DFT results

[r²SCAN+U] SrCo2PtO6 [C2/m], without spin polarization: mass density = 6.47 g/cm^3
[r²SCAN+U] Ag2MnF6 [P-31m]: mass density = 5.19 g/cm^3
[PBE] TiBe2 [Fd-3m]: mass density = 3.30 g/cm^3, decomposition energy (negative if stable) = -11 meV/atom, cohesive energy Ec = 4.44 eV per atom, DOS at EF = 0.47 per eV per atom; vs expt.: density 3.262 g/cm³ (X-ray density)
[r2SCAN] MgNi2O3 [I4/mmm]: mass density = 5.78 g/cm^3, decomposition energy (negative if stable) = 7 meV/atom, cohesive energy Ec = 5.04 eV per atom
[r²SCAN+rVV10] Ac3CuCl3 [Pm-3m]: mass density = 6.17 g/cm^3, decomposition energy (negative if stable) = 107 meV/atom, cohesive energy Ec = 4.42 eV per atom, DOS at EF = 0.88 per eV per atom
[r²SCAN+D4] ZnGa2Br4 [Fddd]: mass density = 3.67 g/cm^3, decomposition energy (negative if stable) = 116 meV/atom
[r2SCAN] VFeBe4 [P-3m1]: mass density = 4.30 g/cm^3, decomposition energy (negative if stable) = 17 meV/atom, cohesive energy Ec = 4.33 eV per atom, DOS at EF = 0.24 per eV per atom
[r2SCAN] Heusler Rh2MnGe: mass density = 10.07 g/cm^3, decomposition energy (negative if stable) = -15 meV/atom, cohesive energy Ec = 5.08 eV per atom, DOS at EF = 0.28 per eV per atom